First-principles data

1. Ti5Zn (space group Cmmm, No. 65): r2SCAN free-carrier plasma frequency 1.89 eV, rms Fermi velocity ⟨v_F²⟩^(1/2) 1.98 ×10⁵ m/s, λ × ρ0 29.3 ×10⁻¹⁶ Ω m², lowest free-carrier plasma energy 1.75 eV, plasma frequency along the direction where it is highest 1.98 eV, ρ × λ (best axis) 27.6 ×10⁻¹⁶ Ω m²
2. PdGe2 (space group Cmce, No. 64): r2SCAN free-carrier plasma frequency 4.99 eV, rms Fermi velocity ⟨v_F²⟩^(1/2) 7.07 ×10⁵ m/s, λ × ρ0 14.9 ×10⁻¹⁶ Ω m², lowest free-carrier plasma energy 3.06 eV, plasma frequency along the direction where it is highest 5.77 eV, ρ × λ (best axis) 11.5 ×10⁻¹⁶ Ω m²
3. Hf2Ni (space group C2/m, No. 12): r2SCAN free-carrier plasma frequency 2.95 eV, rms Fermi velocity ⟨v_F²⟩^(1/2) 2.61 ×10⁵ m/s, λ × ρ0 15.7 ×10⁻¹⁶ Ω m², lowest free-carrier plasma energy 2.50 eV, plasma frequency along the direction where it is highest 3.34 eV, ρ × λ (best axis) 12.9 ×10⁻¹⁶ Ω m²
4. NbNiIr (space group P6_3/mmc, No. 194): r2SCAN free-carrier plasma frequency 2.71 eV, rms Fermi velocity ⟨v_F²⟩^(1/2) 4.45 ×10⁵ m/s, λ × ρ0 32.5 ×10⁻¹⁶ Ω m², lowest free-carrier plasma energy 2.45 eV, plasma frequency along the direction where it is highest 3.17 eV, ρ × λ (best axis) 22.8 ×10⁻¹⁶ Ω m²
5. Zr2WZn (space group P4/mmm): r2SCAN free-carrier plasma frequency 4.75 eV, rms Fermi velocity ⟨v_F²⟩^(1/2) 4.39 ×10⁵ m/s, λ × ρ0 10.1 ×10⁻¹⁶ Ω m², lowest free-carrier plasma energy 3.85 eV, plasma frequency along the direction where it is highest 5.14 eV, ρ × λ (best axis) 8.62 ×10⁻¹⁶ Ω m²
6. TiRh5Al4 (space group P4/mmm, No. 123): r2SCAN free-carrier plasma frequency 4.06 eV, rms Fermi velocity ⟨v_F²⟩^(1/2) 5.19 ×10⁵ m/s, λ × ρ0 18.3 ×10⁻¹⁶ Ω m², lowest free-carrier plasma energy 3.96 eV, plasma frequency along the direction where it is highest 4.27 eV, ρ × λ (best axis) 17.7 ×10⁻¹⁶ Ω m²
7. Sr2Mg12In7 (space group P-3, No. 147): r2SCAN free-carrier plasma frequency 3.38 eV, rms Fermi velocity ⟨v_F²⟩^(1/2) 4.82 ×10⁵ m/s, λ × ρ0 22.8 ×10⁻¹⁶ Ω m², lowest free-carrier plasma energy 2.81 eV, plasma frequency along the direction where it is highest 4.31 eV, ρ × λ (best axis) 15.7 ×10⁻¹⁶ Ω m²
8. FeCoIrGa (space group F-43m, No. 216): r2SCAN free-carrier plasma frequency 5.28 eV, rms Fermi velocity ⟨v_F²⟩^(1/2) 9.09 ×10⁵ m/s, λ × ρ0 16.8 ×10⁻¹⁶ Ω m², spin polarization of the current 100 %
9. Hf4BN2 (space group Cmcm): r2SCAN free-carrier plasma frequency 3.12 eV, rms Fermi velocity ⟨v_F²⟩^(1/2) 4.28 ×10⁵ m/s, λ × ρ0 24.1 ×10⁻¹⁶ Ω m², lowest free-carrier plasma energy 2.71 eV, plasma frequency along the direction where it is highest 3.48 eV, ρ × λ (best axis) 19.7 ×10⁻¹⁶ Ω m²
10. Y3Sc2Rh3 (space group Cmcm): r2SCAN free-carrier plasma frequency 2.13 eV, rms Fermi velocity ⟨v_F²⟩^(1/2) 2.43 ×10⁵ m/s, λ × ρ0 29.8 ×10⁻¹⁶ Ω m², lowest free-carrier plasma energy 1.62 eV, plasma frequency along the direction where it is highest 2.37 eV, ρ × λ (best axis) 25.1 ×10⁻¹⁶ Ω m²
11. VAsO2 (space group C2/m, No. 12): r²SCAN+U free-carrier plasma frequency 5.78 eV, rms Fermi velocity ⟨v_F²⟩^(1/2) 8.11 ×10⁵ m/s, λ × ρ0 15.5 ×10⁻¹⁶ Ω m², lowest free-carrier plasma energy 0.96 eV, plasma frequency along the direction where it is highest 7.27 eV, ρ × λ (best axis) 10.0 ×10⁻¹⁶ Ω m²
12. Fe2RhPt8 (space group C2/m, No. 12): r2SCAN free-carrier plasma frequency 4.04 eV, rms Fermi velocity ⟨v_F²⟩^(1/2) 3.29 ×10⁵ m/s, λ × ρ0 11.7 ×10⁻¹⁶ Ω m², lowest free-carrier plasma energy 3.35 eV, plasma frequency along the direction where it is highest 4.57 eV, ρ × λ (best axis) 8.76 ×10⁻¹⁶ Ω m²
13. CuMo6Te6 (space group C2/m, No. 12): r²SCAN+rVV10 free-carrier plasma frequency 1.35 eV, rms Fermi velocity ⟨v_F²⟩^(1/2) 2.20 ×10⁵ m/s, λ × ρ0 66.1 ×10⁻¹⁶ Ω m², lowest free-carrier plasma energy 0.84 eV, plasma frequency along the direction where it is highest 1.69 eV, ρ × λ (best axis) 48.9 ×10⁻¹⁶ Ω m²
14. LaYCu2Ga2 (space group P-3m1, No. 164): r2SCAN free-carrier plasma frequency 3.44 eV, rms Fermi velocity ⟨v_F²⟩^(1/2) 4.07 ×10⁵ m/s, λ × ρ0 18.4 ×10⁻¹⁶ Ω m², lowest free-carrier plasma energy 3.40 eV, plasma frequency along the direction where it is highest 3.46 eV, ρ × λ (best axis) 17.0 ×10⁻¹⁶ Ω m²
15. Mn4Co2GeSi (space group P-4m2, No. 115): r2SCAN free-carrier plasma frequency 2.24 eV, rms Fermi velocity ⟨v_F²⟩^(1/2) 3.16 ×10⁵ m/s, λ × ρ0 34.7 ×10⁻¹⁶ Ω m², lowest free-carrier plasma energy 2.22 eV, plasma frequency along the direction where it is highest 2.27 eV, ρ × λ (best axis) 34.5 ×10⁻¹⁶ Ω m²
16. Sc2Zn3In3 (space group Pm, No. 6): r2SCAN free-carrier plasma frequency 4.49 eV, rms Fermi velocity ⟨v_F²⟩^(1/2) 6.77 ×10⁵ m/s, λ × ρ0 17.4 ×10⁻¹⁶ Ω m², lowest free-carrier plasma energy 4.26 eV, plasma frequency along the direction where it is highest 4.69 eV, ρ × λ (best axis) 17.0 ×10⁻¹⁶ Ω m²